First-principles data

Cd2HgZnSe4 in Cm, no. 8 was studied in HSE06 hybrid DFT, where its cell volume equals 440.7 Å³, its number of atoms in the cell equals 16 and its volume per atom equals 27.55 Å³.

CdSbS2Br in C2/m, no. 12 was studied in DFT (PBE), where its unit cell volume (Z = 4) equals 519.8 Å³ and its volume per atom equals 25.99 Å³.

Cd5Hg2S6Se in Imm2 was studied in DFT (PBEsol), where its unit cell volume (Z = 2) equals 709.9 Å³.

h-WO3 in P6/mmm, no. 191 was studied in DFT (PBE), where its unit cell volume (Z = 3) equals 182.8 Å³.